orthorhombic Zn3Ga2Al3 [No. 71] was studied in r2SCAN meta-GGA, where its formation energy relative to the convex hull equals 74 meV per atom, its atomization energy per atom equals 2.54 eV/atom, its N(EF) equals 0.31 per eV per atom, its unenhanced Sommerfeld coefficient γ equals 5.84 mJ/(mol K²) and its calculated density equals 5.47 g/cc.

Within r2SCAN meta-GGA, orthorhombic Ca2Mg3In5 [No. 72] is found to have a formation energy relative to the convex hull of 101 meV per atom, an atomization energy per atom of 2.43 eV/atom, a N(EF) of 0.27 per eV per atom, an unenhanced Sommerfeld coefficient γ of 6.3 mJ/(mol K²) and a calculated density of 4.54 g/cc.

Within r2SCAN meta-GGA, orthorhombic NbAl2 [No. 63] is found to have a formation energy relative to the convex hull of 77 meV per atom, an atomization energy per atom of 4.92 eV/atom, a N(EF) of 0.30 per eV per atom, an unenhanced Sommerfeld coefficient γ of 2.13 mJ/(mol K²) and a calculated density of 4.98 g/cc.

Within r2SCAN meta-GGA, monoclinic Sr2Ca3Ge4 [No. 14] is found to have a formation energy relative to the convex hull of 20 meV per atom, an atomization energy per atom of 3.54 eV/atom, a N(EF) of 0.82 per eV per atom, an unenhanced Sommerfeld coefficient γ of 17.37 mJ/(mol K²) and a calculated density of 3.89 g/cc.